DFT results

Task: estimate the PET-MAD-S 1.6 (machine-learned potential) result for CuGe2N3 (Cmc21).
Answer: cell volume V (Z = 4) 268.1 Å³

Q: What does vdW-DF3-opt1 give for Bi2 Ge1 S5 Sn1 (R3m)?
A: The cell volume V (hexagonal axes) is 658.9 Å³ and the number of atoms in the cell is 27.

Q: What does PBEsol give for Cd1 Se1 Te5 Zn5 (P3m1)?
A: The cell volume V is 335.3 Å³ and the number of formula units Z is 1.

Task: estimate the rev-vdW-DF2 result for O2 Pb1 Zn1 (P4mm).
Answer: cell volume V 65.46 Å³, number of atoms in the cell 4 and volume per atom 16.37 Å³

Task: estimate the PBEsol result for beta-tin.
Answer: cell volume V 107.6 Å³ and number of atoms in the cell 4

Q: What does r2SCAN give for Be2GaC (P-3m1)?
A: The cell volume V is 469.9 Å³ and the number of atoms in the cell is 48.

Q: What does PET-MAD-S 1.6 (machine-learned potential) give for Cd3 Pb1 S1 Se3 (Cm)?
A: The cell volume V is 460.6 Å³ and the number of formula units Z is 2.

Q: What does r2SCAN give for Cd1 S2 (Pnnm)?
A: The cell volume V is 131.0 Å³ and the number of atoms in the cell is 6.

Q: What does r2SCAN give for Cs1 S2 V1 (C2/c) (remark: doubtful)?
A: The cell volume V is 486.4 Å³ and the number of formula units Z is 4.

Q: What does PBE give for Br2 Nb1 S2 (C2/m)?
A: The cell volume V (Z = 4) is 595.6 Å³.

Task: estimate the r2SCAN result for Bi3 O6 Y1 (Fmm2).
Answer: cell volume V 2688 Å³ and number of atoms in the cell 160

Task: estimate the r²SCAN+rVV10 result for Au2 Si1 Te5 W1 (P1̄).
Answer: cell volume V 1961 Å³, number of atoms in the cell 72 and volume per atom 27.24 Å³

Q: What does r²SCAN+D4 give for I6 Nb2 Zr1 (P1̄)?
A: The cell volume V is 619.4 Å³ and the number of atoms in the cell is 18.

Task: estimate the PET-MAD-S 1.6 (machine-learned potential) result for Al1 As1 Ga3 N3 (Pm).
Answer: cell volume V 107.4 Å³ and number of formula units Z 1

Q: What does PBEsol give for Ge1 O8 Pb2 Si1 (Cmm2)?
A: The cell volume V is 267.9 Å³ and the number of atoms in the cell is 24.

Q: What does PBEsol give for WC-type vanadium nitride (P6̄m2)?
A: The cell volume V is 16.71 Å³ and the number of formula units Z is 1.